Calculated properties

When C12H8F12I2N2 [P-1] is calculated with r2SCAN+rVV10, the field gradient Vzz (N) is -7.29 ×10²¹ V/m², the field gradient's asymmetry (N) is 0.07, the quadrupole coupling size (N) is 3.60 MHz, the highest NQR line (N) is 2.77 MHz, the field gradient Vzz (I) is 124 ×10²¹ V/m² and the field gradient's asymmetry (I) is 0.01.